* orthorhombic MnZnMgSiO₆ in Cmce: r2SCAN+U hole mass (along a) 12 m_e, hole mass (along c) 17 m_e, hole mass (along b) 20 m_e